With r²SCAN, we obtain for the 193Ir Mössbauer spectrum of Ir2B3 (C2/m) a ⟨δ⟩ relative to Ir metal of -0.04 mm/s.
Calculations on CeCr4Al8 (I4/mmm) with r²SCAN yield an electric field gradient V_zz at Cr of -3.09 ×10²¹ V/m², an asymmetry parameter of the electric field gradient at Cr of 0.73, an unsigned quadrupole coupling constant (QCC) of Cr of 11.2 MHz and a max. NQR freq. (Cr) of 6.08 MHz.
Calculations on cubic Ag15P4S16Cl3 (I-43d, no. 220) (ε_biax = +3% in the (110) plane) with r²SCANh yield a calculated min. direct gap of 2.375 eV.
Measurements on GaAs (F-43m) find a defect level below the conduction band of 5.87 meV (for S, donor). With DD-RSH-CAM, we obtain for S_As in GaAs (remark: further charges may be stable) a (+/0) CTL below the CBM of 0.00 eV.